Computed values

Crystal, Symmetry, Theory, Remark, Result
CrBr3, "R-3, rhombohedral", MS2, -, cell volume (hexagonal axes) 695.5 Å³; number of formula units Z 6
Hg2C, Fm-3m, WC, -, cell volume 212.2 Å³; number of formula units Z 4
SnGe3, "Cc, monoclinic", GFN1-xTB (tight binding), -, cell volume 373.8 Å³; number of formula units Z 4
CdGa2, "I41/amd, tetragonal", vdW-DF-cx, -, unit-cell volume 245.8 Å³; number of atoms in the cell 12; volume per atom 20.48 Å³
K2Li6HfTe6, "R-3, rhombohedral", r2SCAN+rVV10, -, cell volume V (hexagonal axes) 1212 Å³; number of formula units Z 3
oP10-CrB4, -, DFT (PBEsol), -, cell volume (Z = 2) 72.09 Å³; volume per atom 7.209 Å³
Hf3W3Ga2, R32, PET-OMat-S (machine-learned potential), -, "unit-cell volume (hexagonal axes, Z = 3) 425.4 Å³"
davemaoite (CaSiO3), "Pm-3m, cubic", HISS, -, unit-cell volume (Z = 1) 44.83 Å³; volume per atom 8.966 Å³
YScIn2N4, "P4/mmm, tetragonal", PET-OMAD-S (machine-learned potential), -, unit cell volume (8 atoms) 102.0 Å³; volume per atom 12.75 Å³
MoNi3, "Pm-3n, cubic", GAM, -, unit-cell volume (Z = 2) 96.60 Å³
LaGaH4F2, "I4/mmm, tetragonal", r2SCAN meta-GGA, -, unit-cell volume (16 atoms) 274.8 Å³
Cd6SnSiNF, F-43m, DFT (PBEsol), -, volume of the unit cell 786.4 Å³; number of atoms in the cell 40; volume per atom 19.66 Å³
ordered Ta0.5Nb0.5Ru, "P4/mmm, tetragonal", MACE-MPA-0 (machine-learned potential), -, cell volume V 64.91 Å³; number of atoms in the cell 4
Ba4Zr3PbO12, Im-3m, DFT-LDA, -, volume of the conventional unit cell (40 atoms) 584.0 Å³
ordered Hf0.5Zr0.5Mo2O8, "C2, monoclinic", DFT (PBEsol), -, cell volume V 563.8 Å³; number of atoms in the cell 44
Ga4NPAs2, "Aem2, orthorhombic", GFN1-xTB (tight binding), -, conventional cell volume 649.7 Å³; number of atoms in the cell 32
GaAsS4, "I-4, tetragonal", DFT-LDA, doubtful: it relaxed to a cell whose proportions differ from the given one's by over 8%, cell volume 260.8 Å³; number of formula units Z 2
Pd2AuAg, Fm-3m, PET-MAD-S 1.6 (machine-learned potential), -, unit cell volume (Z = 4) 261.8 Å³; volume per atom 16.36 Å³
Pt9Zn2In, P4/mmm, r2SCAN meta-GGA, -, volume of the unit cell (Z = 1) 183.0 Å³
CsSb, "P21/c, monoclinic", DFT (PBEsol), -, unit cell volume 729.3 Å³; number of formula units Z 8
CsClF2, "R-3m, rhombohedral", HSE06 hybrid DFT, -, volume of the conventional unit cell (hexagonal axes) 278.9 Å³; number of atoms in the cell 12
Au4Ag5Sn3, "P3m1, trigonal", SevenNet-l3i5 (machine-learned potential), -, volume of the unit cell 237.9 Å³; number of formula units Z 1
MnWF6, "R-3, rhombohedral", HSE12s, -, "conventional cell volume (hexagonal axes, 24 atoms) 379.8 Å³; volume per atom 15.83 Å³"
ZrHfSi, "I4/mmm, tetragonal", r2SCAN meta-GGA, -, unit-cell volume 230.2 Å³; number of atoms in the cell 12
Sr2SiF8, "C2/m, monoclinic", SevenNet-l3i5 (machine-learned potential), -, unit-cell volume (Z = 2) 325.9 Å³
CuF2, "C2/m, monoclinic", r2SCAN meta-GGA, -, unit cell volume (Z = 6) 201.2 Å³; volume per atom 11.18 Å³
Tl2Pt3SeS3, "Pm, monoclinic", r2SCAN+rVV10, -, cell volume 190.0 Å³; number of formula units Z 1; volume per atom 21.11 Å³
Ag2Hg3Cl4Br, R3m, DFT (PBE), -, "cell volume V (hexagonal axes, 30 atoms) 1053 Å³"
Pb7S3Se4, C2/m, DFT (PBEsol), -, cell volume 762.3 Å³; number of formula units Z 2
4Ha-NbSe2, -, r2SCAN+rVV10, -, cell volume V (12 atoms) 268.9 Å³; volume per atom 22.41 Å³
CeCoZn, "Pnma, orthorhombic", r2SCAN meta-GGA, -, unit cell volume (Z = 4) 214.4 Å³
HfOF2, "Pca21, orthorhombic", DFT (PBE), -, unit cell volume (Z = 4) 218.4 Å³